r2SCAN meta-GGA run on Al1 Ca2 Pt4 Si3 (P4̄m2) finished: cell volume = 175.7 Å³, number of formula units Z = 1
Hartree-Fock run on C6 Ca1 Mg3 (Pm) finished: cell volume = 143.1 Å³, number of formula units Z = 1
r2SCAN meta-GGA run on Zn2P2O7 (P21/c) finished: cell volume (Z = 2) = 237.6 Å³, volume per atom = 10.80 Å³
rigid-ion Morse (force field) run on HP-clinoenstatite magnesium metasilicate finished: cell volume (Z = 8) = 441.6 Å³
r2SCAN meta-GGA run on Cu1 Li8 O24 Ta7 (P1) finished: cell volume (40 atoms) = 412.4 Å³, volume per atom = 10.31 Å³
DFT (PBE) run on Hf1 Nb1 O6 Pb2 (P4/mmm) finished: cell volume = 140.4 Å³, number of atoms in the cell = 10
HSE06 hybrid DFT run on B2 calcium telluride finished: cell volume (Z = 1) = 60.03 Å³, volume per atom = 30.02 Å³
HSE06 hybrid DFT run on Ge1 Sc1 Ti1 (P4/nmm) finished: cell volume (6 atoms) = 110.8 Å³
r2SCAN meta-GGA run on Bi1 P3 Pd8 (Cm) finished: cell volume (24 atoms) = 386.2 Å³
AM05 run on rubidium-intercalated graphite (RbC₈) finished: cell volume (72 atoms) = 956.2 Å³
r2SCAN meta-GGA run on Ga1 Ir2 Ti1 (I4/mmm) finished: cell volume (Z = 2) = 115.4 Å³, volume per atom = 14.42 Å³
r2SCAN meta-GGA run on Al1 In2 N4 Y1 (C2) finished: cell volume = 235.3 Å³, number of formula units Z = 2
r2SCAN meta-GGA run on In1 Sn1 Tm6 (Fm3̄m) finished: cell volume (32 atoms) = 859.8 Å³
r2SCAN meta-GGA run on MgPtCm₂O₆ (P2₁/c) finished: cell volume (20 atoms) = 242.0 Å³
MACE-MPA-0 (machine-learned potential) run on Ge2 Nb1 O6 (P3̄1m) finished: cell volume (9 atoms) = 95.96 Å³, volume per atom = 10.66 Å³
PET-OMAD-S+D3(BJ) (machine-learned potential) run on As1 In3 Sb2 (P3m1) finished: cell volume (12 atoms) = 375.6 Å³